Simulation summary

1. Sr3C in Cmme, at 0.5 GPa: hybrid DFT (HSE06) DOS near EF (about ±0.2 eV) 0.711 states/eV per atom
2. orthorhombic NaMnZrS3 in Cmcm: DFT (r2SCAN) manganese site moment 3.68 μB, zirconium site moment -0.23 μB